DFT results

| compound | symmetry | case | theory | remark | result |
|---|---|---|---|---|---|
| Mg3HgTe4 | P-43m | holes | HSE06 + spin-orbit coupling | - | maximum PF/τ at 300 K 7.4 ×10¹⁰ W/(m K² s); maximum PF/τ at 600 K 22 ×10¹⁰ W/(m K² s); maximum PF/τ at 900 K 40 ×10¹⁰ W/(m K² s) |
| AlMoZr | Amm2, #38 | - | r2SCAN | - | σ$_{abs}$/V for a small spherical nanoparticle in water at λ = 400–700 nm 13 μm²/μm³; σ$_{abs}$/V for a small spherical nanoparticle in water at λ = 700–1350 nm 4.0 μm²/μm³ |
| Ni$_2$FeLa | P6$_3$/mmc, #194 | - | r2SCAN | - | mean net atomic charge of La from Bader analysis 1.41 e; mean net atomic charge of Fe from Bader analysis -0.01 e; mean net atomic charge of Ni from Bader analysis -0.70 e |
| CrAl$_6$Sr$_4$O$_{16}$ | I$\bar{4}$m2, #119 | - | r2SCAN | - | mean Bader basin volume V$_{Bader}$ of Sr 18.6 Å3; mean Bader basin volume V$_{Bader}$ of Al 3.5 Å3; mean Bader basin volume V$_{Bader}$ of Cr 7.6 Å3; mean Bader basin volume V$_{Bader}$ of O 19.6 Å3 |
| amorphous Ge50Sb10Sn10Te30 | - | - | r2SCAN with HSE06's shift | a learned potential made the glass | refractive index at a wavelength of 1550 nm 5.141 |
| InAgCaF$_6$ | P4$_2$nm, #102 | - | r2SCAN | signs depend on the cell's orientation | ionic contribution to the Pockels coefficient r$_{13}$ -0.07 pm/V; ionic contribution to the Pockels coefficient r$_{51}$ -0.05 pm/V; ionic contribution to the Pockels coefficient r$_{33}$ -0.21 pm/V |
| BeSrSi$_2$As$_4$ | I$\bar{4}$, #82 | - | TASK | - | harmonic mean of the directional hole effective masses 0.376 m_e |
| BiPaCl8 | Pnma | - | rev-vdW-DF2 | - | formation energy from the elements -1.61 eV per atom |
| BeB2H6 | Ibam | - | r2SCAN+rVV10 | - | energy above the convex hull 41 meV per atom; cohesive energy E$_c$ 3.49 eV per atom; D$_{calc}$ 0.81 g/cm^3 |
| Mn$_2$Li$_6$ON$_2$S | Pc, #7 | (100) surface | r2SCAN | may be polar | surface energy per unit area 0.96 J/m^2 |
| V8W3Al | R3m | - | r2SCAN | - | σ$_{abs}$/V for a small spherical nanoparticle in water at λ = 400–700 nm 9.5 μm²/μm³; σ$_{abs}$/V for a small spherical nanoparticle in water at λ = 700–1350 nm 3.5 μm²/μm³ |
| ordered Mg$_{0.2}$Cd$_{0.8}$S$_{0.6}$Te$_{0.4}$ | I$\bar{4}$m2, #119 | (100) surface, 6.5 Å film | PBEsol | - | surface electron affinity 4.05 eV |